Compound; Space group; System; Functional; Result
monoclinic ZnCdHg3S2Te3; Pm, #6; biaxial ε∥ = +0.5%, (001) plane; Stillinger-Weber (force field); volume 29 Å³ per atom
hexagonal BaPd5; P6/mmm, #191; paired Ba-on-Pd and Pd-on-Ba antisites, charge: 0; r²SCAN; energy to exchange two nearby atoms 3.29 eV
tetragonal Rb2Hg2PdI4; I4/mmm, #139; -; r2SCAN+rVV10; theoretical band gap with spin-orbit coupling 0.00 eV
monoclinic Ba2Al2Si3; C2/m, #12; -; r²SCAN; "interband ε2 (0.5 eV) 10; interband ε2 (0.75 eV) 9.5; interband ε2 (1 eV) 9.0; interband ε2 (1.25 eV) 10; interband ε2 (1.5 eV) 12; interband ε2 (2 eV) 14"
Cd4Zn2Se5Te; P3m1; -; r²SCAN; mean electron effective mass 0.09 electron masses
orthorhombic gallium fluoride (GaF3); Cmcm, #63; mobile electrons; HSE06+SOC; "Seebeck coefficient at 900 K (doping 1e+18 per cm³) -548 μV/K; Seebeck coefficient at 900 K (doping 1e+19 per cm³) -351 μV/K; Seebeck coefficient at 900 K (doping 1e+20 per cm³) -167 μV/K"
Cr2S3; R-3c; -; r²SCAN; "elastic constant (C11) 185 GPa; elastic constant (C12) 65.0 GPa; elastic constant (C13) 73.2 GPa; elastic constant (C33) 166 GPa; elastic constant (C44) 79.6 GPa; elastic constant (C14) -11.9 GPa"
monoclinic C3H8CuN2O4; P2_1/c, #14; -; r2SCAN+rVV10 shifted to the HSE06 gap; "refractive index at 589 nm (at 47° from a) 1.64; refractive index at 589 nm (along b) 1.66; refractive index at 589 nm (at 32° from c) 1.77"
Sr2GeN2; Cmce; electrons; HSE06+SOC; "Seebeck coefficient at 600 K (doping 1e+18 per cm³) -14 μV/K; Seebeck coefficient at 600 K (doping 1e+19 per cm³) -25 μV/K; Seebeck coefficient at 600 K (doping 1e+20 per cm³) -93 μV/K; Seebeck coefficient at 600 K (doping 1e+21 per cm³) -43 μV/K"
monoclinic Fe3PdNi6; P2_1/m, #11; -; GGA-PBEsol; net magnetic moment 1.2 μB per atom
monoclinic Hg2Cd2TeSe3; C2, #5; -; r2SCAN+rVV10; net magnetic moment 0.0 μB per atom
tetragonal V2Se; P4/nmm, #129; two-dimensional crystal, 3-layer; r2SCAN+D3(BJ); cleavage energy 0.8 J/m²